| Compound | Space group | System | measured | Functional | Remark | Result |
|---|---|---|---|---|---|---|
| Sr2La2CuMnO8 | P4/mmm | - | - | r²SCAN+U | - | E_hull 42 meV per atom; DOS at E_F 0.07 per eV per atom; unrenormalised electronic heat capacity coefficient 2.4 mJ/(mol K²); crystal density 6.28 g/cc |
| LaCuAsO | P4/nmm | - | - | DFT (r2SCAN) | - | E_hull 0.0 meV per atom; cohesive energy (E_coh) 5.32 eV atom⁻¹; DOS at E_F 0.38 per eV per atom; unrenormalised electronic heat capacity coefficient 3.56 mJ/(mol K²); crystal density 6.77 g/cc |
| amorphous (ZrO2)0.592(Sc2O3)0.191(Ta2O5)0.125(MgO)0.092 | - | - | - | r²SCAN+rVV10 | a learned potential made the glass | lattice vibrational entropy at 300 K 2.23 k_B per atom; zero-point energy (ZPE) 69.7 meV per atom |
| PdPtCuSb | F-43m | - | - | DFT (r2SCAN) | - | E_hull 117 meV per atom; cohesive energy (E_coh) 4.29 eV atom⁻¹; DOS at E_F 0.40 per eV per atom; unrenormalised electronic heat capacity coefficient 3.80 mJ/(mol K²); crystal density 12.73 g/cc; formation energy with SOC -0.208 eV atom⁻¹ |
| hexagonal K2SiF6 | - | - | - | DFT (r2SCAN) | - | constant-volume heat capacity (Cv, 50 K) 49.5 J/(mol K); constant-volume heat capacity (Cv, 100 K) 93.6 J/(mol K); constant-volume heat capacity (Cv, 200 K) 147.6 J/(mol K); constant-volume heat capacity (Cv, 298 K) 178.2 J/(mol K); constant-volume heat capacity (Cv, 600 K) 209.7 J/(mol K); constant-volume heat capacity (Cv, 1000 K) 218.7 J/(mol K) |
| Pt6Zn2B | Fm-3m | - | - | DFT (r2SCAN) | - | E_hull 0.0 meV per atom; cohesive energy (E_coh) 5.22 eV atom⁻¹; DOS at E_F 0.50 per eV per atom; unrenormalised electronic heat capacity coefficient 10.53 mJ/(mol K²); crystal density 16.89 g/cc; formation energy with SOC -0.379 eV atom⁻¹ |
| La12Ni6Zn | Im-3 | - | - | DFT (r2SCAN) | - | E_hull 0.0 meV per atom; cohesive energy (E_coh) 4.26 eV atom⁻¹; DOS at E_F 0.90 per eV per atom; unrenormalised electronic heat capacity coefficient 40.5 mJ/(mol K²); crystal density 6.61 g/cc |
| MgFe3Cu2Al4 | P4/mmm | double counting: fixed, bands: pbesol, kelvin: 600 | - | PBEsol+DMFT at 600 K with a fixed double counting | - | spectral weight on magnetic ions normalised to the total at the poorer edge of the DMFT energy gap, assigned 0 if there is no gap or a broad band sets it 0.00 %; electronic heat capacity coefficient by DMFT 39 mJ/(mol K²) |
| Ca4Ni13C4 | Cmmm | - | - | DFT (r2SCAN) | - | E_hull 17 meV per atom; cohesive energy (E_coh) 4.86 eV atom⁻¹; DOS at E_F 0.53 per eV per atom; unrenormalised electronic heat capacity coefficient 26.2 mJ/(mol K²); crystal density 6.04 g/cc |
| La4Ni3O10 | Cmce | - | La4Ni3O10 (Fmmm): density 7.16 g/cm³ (powder, 298 K, from literature cell parameters, X-ray density) | r²SCAN+U | - | E_hull 0.0 meV per atom; DOS at E_F 0.11 per eV per atom; unrenormalised electronic heat capacity coefficient 4.6 mJ/(mol K²); crystal density 7.09 g/cc |
| Zr3Fe3N | Fd-3m | - | - | DFT (r2SCAN) | - | E_hull 21 meV per atom; cohesive energy (E_coh) 5.80 eV atom⁻¹; DOS at E_F 0.81 per eV per atom; unrenormalised electronic heat capacity coefficient 13.37 mJ/(mol K²); crystal density 7.19 g/cc |
| Ta3Re2B2 | Cmmm | - | - | a learned potential, harmonic, on a structure that the potential relaxed and DFT didn't | - | ω_upper/ω_lower of the lowest phonon gap (MLIP, 1 if none) 2.19; zero-point vibrational energy (ZPVE) from a machine-learning interatomic potential 53.2 meV per atom; S_vib (298 K, MLIP) 173.6 J/(mol K) |
| Rh2Pd3 | R-3m | - | - | PBEsol+DMFT | - | coefficient of the T-linear term in the electronic heat capacity 22.360 mJ/(mol K²) |
| Ni5Si | Cmmm | - | - | DFT (r2SCAN) | - | phonon entropy S_ph(50 K) 6.6 J/(mol K); phonon entropy S_ph(100 K) 35.4 J/(mol K); phonon entropy S_ph(200 K) 102.6 J/(mol K); phonon entropy S_ph(298 K) 154.2 J/(mol K); phonon entropy S_ph(600 K) 253.2 J/(mol K); phonon entropy S_ph(1000 K) 328.2 J/(mol K) |
| Sc2Se2S | C2/m | - | - | DFT (r2SCAN) | - | phonon entropy S_ph(50 K) 12.5 J/(mol K); phonon entropy S_ph(100 K) 47.0 J/(mol K); phonon entropy S_ph(200 K) 110.5 J/(mol K); phonon entropy S_ph(298 K) 155.0 J/(mol K); phonon entropy S_ph(600 K) 239.0 J/(mol K); phonon entropy S_ph(1000 K) 301.5 J/(mol K) |
| Ca4SiP | I4_1/amd | - | - | DFT (r2SCAN) | - | E_hull 18 meV per atom; cohesive energy (E_coh) 3.55 eV atom⁻¹; DOS at E_F 0.43 per eV per atom; unrenormalised electronic heat capacity coefficient 6.00 mJ/(mol K²); crystal density 2.14 g/cc |
| Ta4NbIn | C2/m | - | - | DFT (r2SCAN) | - | E_hull 63 meV per atom; cohesive energy (E_coh) 6.76 eV atom⁻¹; DOS at E_F 0.69 per eV per atom; unrenormalised electronic heat capacity coefficient 9.72 mJ/(mol K²); crystal density 13.86 g/cc; formation energy with SOC 0.012 eV atom⁻¹ |
| Nb3Cr2Mn7 | R-3m | - | - | DFT (r2SCAN) | - | E_hull 167 meV per atom; cohesive energy (E_coh) 3.93 eV atom⁻¹; DOS at E_F 0.62 per eV per atom; unrenormalised electronic heat capacity coefficient 17.5 mJ/(mol K²); crystal density 7.26 g/cc |
| SrCoSi | P4/nmm | - | - | PBEsol+DMFT | - | coefficient of the T-linear term in the electronic heat capacity 4.248 mJ/(mol K²) |
| CsNa3P4O12·4H2O | Imm2 | - | - | DFT (r2SCAN) | - | phonon entropy S_ph(50 K) 61 J/(mol K); phonon entropy S_ph(100 K) 176 J/(mol K); phonon entropy S_ph(200 K) 387 J/(mol K); phonon entropy S_ph(298 K) 560 J/(mol K); phonon entropy S_ph(600 K) 950 J/(mol K); phonon entropy S_ph(1000 K) 1290 J/(mol K) |
| ZrNbC | P-3m1 | 2 + 2 superlattice | - | PBEsol+DMFT | - | coefficient of the T-linear term in the electronic heat capacity 4.530 mJ/(mol K²) |
| Sr5Ag2Ga | I4/mcm | - | - | DFT (r2SCAN) | - | E_hull 9 meV per atom; cohesive energy (E_coh) 2.46 eV atom⁻¹; DOS at E_F 0.67 per eV per atom; unrenormalised electronic heat capacity coefficient 12.56 mJ/(mol K²); crystal density 4.24 g/cc |
| PtCu4Au5 | P4/mmm | - | - | DFT (r2SCAN) | - | E_hull 43 meV per atom; cohesive energy (E_coh) 3.88 eV atom⁻¹; DOS at E_F 0.32 per eV per atom; unrenormalised electronic heat capacity coefficient 7.5 mJ/(mol K²); crystal density 16.01 g/cc; formation energy with SOC -0.048 eV atom⁻¹ |
| double perovskite Bi2FeCrO6 | - | - | - | r²SCAN+U | - | constant-volume heat capacity (Cv, 50 K) 40 J/(mol K); constant-volume heat capacity (Cv, 100 K) 90 J/(mol K); constant-volume heat capacity (Cv, 200 K) 166 J/(mol K); constant-volume heat capacity (Cv, 298 K) 202 J/(mol K); constant-volume heat capacity (Cv, 600 K) 236 J/(mol K); constant-volume heat capacity (Cv, 1000 K) 244 J/(mol K) |